DFT (r2SCAN) gives a (1 0 0)-oriented surface of As3Mg2PSn2 [C2, #5] a surface energy of 0.75 J/m2.

DFT (r2SCAN) predicts that the (112) surface of Ta3WNi2N [I41/amd] (no spin) has a surface energy of 3.10 J/m2.